First-principles data

crystal & symmetry & functional & result \\
\hline
Hf$_{2}$FePt$_{9}$ & P4/mmm & r2SCAN & electric field gradient V$_{zz}$ at Fe 0.82 ×10²¹ V/m²; asymmetry parameter η of the Fe EFG tensor 0.98 \\
AgCuCdSiTe$_{4}$ & I-4 & r2SCAN+rVV10 & electric field gradient V$_{zz}$ at Cd 5.15 ×10²¹ V/m²; asymmetry parameter η of the Cd EFG tensor 0.00; electric field gradient V$_{zz}$ at Si 0.04 ×10²¹ V/m²; asymmetry parameter η of the Si EFG tensor 0.00; electric field gradient V$_{zz}$ at Te 39.7 ×10²¹ V/m²; asymmetry parameter η of the Te EFG tensor 0.39 \\
CuFeIO6 & Pc & r2SCAN & electric field gradient V$_{zz}$ at I -3.49 ×10²¹ V/m²; asymmetry parameter η of the I EFG tensor 0.70; magnitude of the I quadrupole coupling constant 58.0 MHz; position of the highest-frequency peak in the iodine NQR spectrum 16.1 MHz \\
HfTiNbPd & P4mm & r2SCAN & electric field gradient V$_{zz}$ at Hf 7.12 ×10²¹ V/m²; asymmetry parameter η of the Hf EFG tensor 0.00; magnitude of the Hf quadrupole coupling constant 580 MHz; position of the highest-frequency peak in the hafnium NQR spectrum 124 MHz; electric field gradient V$_{zz}$ at Ti 1.65 ×10²¹ V/m²; asymmetry parameter η of the Ti EFG tensor 0.00 \\
C$_{9}$H$_{4}$Cl$_{3}$IO & P-1 & r2SCAN+rVV10 & electric field gradient V$_{zz}$ at O 17.7 ×10²¹ V/m²; asymmetry parameter η of the O EFG tensor 0.72; magnitude of the O quadrupole coupling constant 10.9 MHz; position of the highest-frequency peak in the oxygen NQR spectrum 3.03 MHz; electric field gradient V$_{zz}$ at I 132 ×10²¹ V/m²; asymmetry parameter η of the I EFG tensor 0.04 \\
CsPb & I4$_{1}$/acd & r2SCAN & electric field gradient V$_{zz}$ at Pb 15.3 ×10²¹ V/m²; asymmetry parameter η of the Pb EFG tensor 0.71 \\
Ca$_{2}$CuSn$_{2}$ & C2/m & r2SCAN & electric field gradient V$_{zz}$ at Cu 2.10 ×10²¹ V/m²; asymmetry parameter η of the Cu EFG tensor 0.41; magnitude of the Cu quadrupole coupling constant 11.2 MHz; position of the highest-frequency peak in the copper NQR spectrum 5.75 MHz \\
Sr$_{2}$MgTeO$_{6}$ & C2/m & r2SCAN & electric field gradient V$_{zz}$ at Sr -1.96 ×10²¹ V/m²; asymmetry parameter η of the Sr EFG tensor 0.47; magnitude of the Sr quadrupole coupling constant 14.5 MHz; position of the highest-frequency peak in the strontium NQR spectrum 2.37 MHz; electric field gradient V$_{zz}$ at Mg 0.109 ×10²¹ V/m²; asymmetry parameter η of the Mg EFG tensor 0.36 \\
YNiPuO$_{6}$ & P-31c & r2SCAN+U & electric field gradient V$_{zz}$ at Y -3.17 ×10²¹ V/m²; asymmetry parameter η of the Y EFG tensor 0.00; electric field gradient V$_{zz}$ at Ni -0.82 ×10²¹ V/m²; asymmetry parameter η of the Ni EFG tensor 0.00; magnitude of the Ni quadrupole coupling constant 3.23 MHz; position of the highest-frequency peak in the nickel NQR spectrum 1.61 MHz \\
Y$_{2}$RhIrB$_{2}$N$_{2}$ & P-4m2 & r2SCAN & electric field gradient V$_{zz}$ at Y -12.2 ×10²¹ V/m²; asymmetry parameter η of the Y EFG tensor 0.04; electric field gradient V$_{zz}$ at Rh 18.3 ×10²¹ V/m²; asymmetry parameter η of the Rh EFG tensor 0.00; asymmetry parameter η of the B EFG tensor 0.25 \\
DyMo2SbO9 & C2/c & r2SCAN & electric field gradient V$_{zz}$ at Sb -39.9 ×10²¹ V/m²; asymmetry parameter η of the Sb EFG tensor 0.06; magnitude of the Sb quadrupole coupling constant 523 MHz; position of the highest-frequency peak in the antimony NQR spectrum 157 MHz \\
SrZnSn3 & I4mm & r2SCAN & electric field gradient V$_{zz}$ at Sr -1.52 ×10²¹ V/m²; asymmetry parameter η of the Sr EFG tensor 0.00; magnitude of the Sr quadrupole coupling constant 11.2 MHz; position of the highest-frequency peak in the strontium NQR spectrum 1.87 MHz; electric field gradient V$_{zz}$ at Zn -1.55 ×10²¹ V/m²; asymmetry parameter η of the Zn EFG tensor 0.00 \\
BaSr$_{5}$Zn$_{6}$ & Cmmm & r2SCAN & electric field gradient V$_{zz}$ at Ba 0.82 ×10²¹ V/m²; asymmetry parameter η of the Ba EFG tensor 0.76; magnitude of the Ba quadrupole coupling constant 4.66 MHz; position of the highest-frequency peak in the barium NQR spectrum 2.55 MHz \\
Ba$_{2}$CaAlSi$_{2}$ & Ibam & r2SCAN & electric field gradient V$_{zz}$ at Ba -8.76 ×10²¹ V/m²; asymmetry parameter η of the Ba EFG tensor 0.72; magnitude of the Ba quadrupole coupling constant 50.0 MHz; position of the highest-frequency peak in the barium NQR spectrum 27.1 MHz; electric field gradient V$_{zz}$ at Ca 3.20 ×10²¹ V/m²; asymmetry parameter η of the Ca EFG tensor 0.05 \\
TiNiRhAu & Pmmm & r2SCAN & electric field gradient V$_{zz}$ at Ti 0.73 ×10²¹ V/m²; asymmetry parameter η of the Ti EFG tensor 0.18; magnitude of the Ti quadrupole coupling constant 4.36 MHz; position of the highest-frequency peak in the titanium NQR spectrum 0.931 MHz; electric field gradient V$_{zz}$ at Ni -3.07 ×10²¹ V/m²; asymmetry parameter η of the Ni EFG tensor 0.57 \\
Sr3Ag2Bi3 & Cmcm & r2SCAN+rVV10 & electric field gradient V$_{zz}$ at Ag 5.10 ×10²¹ V/m²; asymmetry parameter η of the Ag EFG tensor 0.23 \\
Ni$_{2}$PdSi$_{2}$ & C2/m & r2SCAN & electric field gradient V$_{zz}$ at Pd 4.88 ×10²¹ V/m²; asymmetry parameter η of the Pd EFG tensor 0.52; magnitude of the Pd quadrupole coupling constant 77.9 MHz; position of the highest-frequency peak in the palladium NQR spectrum 22.3 MHz \\
orthorhombic Y2IrAgAl4 & Amm2 & r2SCAN & electric field gradient V$_{zz}$ at Ag 6.15 ×10²¹ V/m²; asymmetry parameter η of the Ag EFG tensor 0.38 \\
CaCo$_{2}$Ga$_{2}$ & I4/mmm & r2SCAN & electric field gradient V$_{zz}$ at Ca -2.31 ×10²¹ V/m²; asymmetry parameter η of the Ca EFG tensor 0.00; magnitude of the Ca quadrupole coupling constant 2.28 MHz; position of the highest-frequency peak in the calcium NQR spectrum 0.488 MHz; electric field gradient V$_{zz}$ at Co 1.88 ×10²¹ V/m²; asymmetry parameter η of the Co EFG tensor 0.00 \\
Cs$_{2}$Hg$_{3}$Br$_{8}$ & Cm & r2SCAN+rVV10 & electric field gradient V$_{zz}$ at Cs 5.93 ×10²¹ V/m²; asymmetry parameter η of the Cs EFG tensor 0.03; magnitude of the Cs quadrupole coupling constant 0.492 MHz; position of the highest-frequency peak in the cesium NQR spectrum 0.105 MHz \\
Ca4MnFe3Si10O30 & P1 & r2SCAN+U & electric field gradient V$_{zz}$ at Mn -6.26 ×10²¹ V/m²; asymmetry parameter η of the Mn EFG tensor 0.41; magnitude of the Mn quadrupole coupling constant 49.9 MHz; position of the highest-frequency peak in the manganese NQR spectrum 14.5 MHz \\
CaHf$_{7}$O$_{15}$ & P-1 & r2SCAN & electric field gradient V$_{zz}$ at Ca -3.04 ×10²¹ V/m²; asymmetry parameter η of the Ca EFG tensor 0.60; magnitude of the Ca quadrupole coupling constant 2.99 MHz; position of the highest-frequency peak in the calcium NQR spectrum 0.618 MHz \\
Zr6CoZn & I4/mmm & r2SCAN & electric field gradient V$_{zz}$ at Co -1.98 ×10²¹ V/m²; asymmetry parameter η of the Co EFG tensor 0.00; magnitude of the Co quadrupole coupling constant 20.1 MHz; position of the highest-frequency peak in the cobalt NQR spectrum 4.32 MHz; electric field gradient V$_{zz}$ at Zn -1.62 ×10²¹ V/m²; asymmetry parameter η of the Zn EFG tensor 0.00 \\
La$_{2}$Cu$_{3}$AgGa$_{4}$ & P-4m2 & r2SCAN & electric field gradient V$_{zz}$ at La 5.86 ×10²¹ V/m²; asymmetry parameter η of the La EFG tensor 0.00; magnitude of the La quadrupole coupling constant 29.2 MHz; position of the highest-frequency peak in the lanthanum NQR spectrum 6.26 MHz; electric field gradient V$_{zz}$ at Ag -0.84 ×10²¹ V/m²; asymmetry parameter η of the Ag EFG tensor 0.00 \\
WCoNiRu & Pmmm & r2SCAN & electric field gradient V$_{zz}$ at Ni 1.33 ×10²¹ V/m²; asymmetry parameter η of the Ni EFG tensor 0.37; magnitude of the Ni quadrupole coupling constant 5.20 MHz; position of the highest-frequency peak in the nickel NQR spectrum 2.66 MHz; electric field gradient V$_{zz}$ at Ru -2.11 ×10²¹ V/m²; asymmetry parameter η of the Ru EFG tensor 0.59 \\
Tl$_{3}$TaSe$_{3}$S & R3m & r2SCAN+rVV10 & electric field gradient V$_{zz}$ at Tl -12.3 ×10²¹ V/m²; asymmetry parameter η of the Tl EFG tensor 0.19; electric field gradient V$_{zz}$ at Ta -2.41 ×10²¹ V/m²; asymmetry parameter η of the Ta EFG tensor 0.00; magnitude of the Ta quadrupole coupling constant 185 MHz; position of the highest-frequency peak in the tantalum NQR spectrum 39.6 MHz \\
Ba$_{2}$Ag$_{4}$Sb$_{3}$As & P-4m2 & r2SCAN+rVV10 & electric field gradient V$_{zz}$ at Ba 1.85 ×10²¹ V/m²; asymmetry parameter η of the Ba EFG tensor 0.27; magnitude of the Ba quadrupole coupling constant 10.5 MHz; position of the highest-frequency peak in the barium NQR spectrum 5.33 MHz; electric field gradient V$_{zz}$ at As -20.9 ×10²¹ V/m²; asymmetry parameter η of the As EFG tensor 0.00 \\
Ba5Ga5Ge & P-6m2 & r2SCAN & electric field gradient V$_{zz}$ at Ge -0.63 ×10²¹ V/m²; asymmetry parameter η of the Ge EFG tensor 0.00; magnitude of the Ge quadrupole coupling constant 2.98 MHz; position of the highest-frequency peak in the germanium NQR spectrum 0.497 MHz \\
Nb2W & I4/mmm & r2SCAN & electric field gradient V$_{zz}$ at Nb -0.16 ×10²¹ V/m²; asymmetry parameter η of the Nb EFG tensor 0.00; magnitude of the Nb quadrupole coupling constant 1.23 MHz; position of the highest-frequency peak in the niobium NQR spectrum 0.205 MHz; electric field gradient V$_{zz}$ at W 0.94 ×10²¹ V/m²; asymmetry parameter η of the W EFG tensor 0.00 \\
WNi$_{2}$Rh$_{2}$ & C2/m & r2SCAN & electric field gradient V$_{zz}$ at W 5.82 ×10²¹ V/m²; asymmetry parameter η of the W EFG tensor 0.55; electric field gradient V$_{zz}$ at Ni -0.64 ×10²¹ V/m²; asymmetry parameter η of the Ni EFG tensor 0.70; magnitude of the Ni quadrupole coupling constant 2.51 MHz; position of the highest-frequency peak in the nickel NQR spectrum 1.35 MHz \\
Li$_{4}$TiO$_{4}$ & Cmcm & r2SCAN & electric field gradient V$_{zz}$ at Ti 3.21 ×10²¹ V/m²; asymmetry parameter η of the Ti EFG tensor 0.53; magnitude of the Ti quadrupole coupling constant 19.2 MHz; position of the highest-frequency peak in the titanium NQR spectrum 3.99 MHz \\
YAuS$_{2}$ & P6$_{3}$/mmc & r2SCAN+rVV10 & electric field gradient V$_{zz}$ at Y 2.45 ×10²¹ V/m²; asymmetry parameter η of the Y EFG tensor 0.00; electric field gradient V$_{zz}$ at S 7.27 ×10²¹ V/m²; asymmetry parameter η of the S EFG tensor 0.00; magnitude of the S quadrupole coupling constant 12.2 MHz; position of the highest-frequency peak in the sulfur NQR spectrum 6.10 MHz \\